orthorhombic AgGa3As2Se2 in Fmm2, no. 42; r²SCAN; density 5.42 g/cm³; energy above competing phases 67 meV/atom; cohesive energy 3.20 eV/atom